Simulation summary

Formula	Symmetry	Method	Remark	Result
Rb2TlPdCl5	Cmcm, #63	r²SCAN	-	magnetic moment 0.00 μB/formula unit
ZnPt2S3	I-4m2, #119	HSE06	-	total spin moment per formula unit 0.00 μB
CuGa2RhS5	Cmc21, #36	r2SCAN+rVV10	-	magnetic moment 0.00 μB per formula unit
CaZn	Cmcm, #63	PBE	-	magnetic moment 0.00 μB per formula unit
SiMnSe4	C2/m, #12	PBEsol	another spin order may be lower	total magnetic moment 2.85 μB per formula unit
AlSn2Bi	Pmm2	r2SCAN+rVV10	-	total magnetic moment per formula unit 0.00 μB
NiGeSb	Pbca	r2SCAN+rVV10	-	magnetic moment per formula unit 0.00 μB
RbSr2BiO5	Immm, #71	r2SCAN+rVV10	-	magnetic moment 0.00 μB/formula unit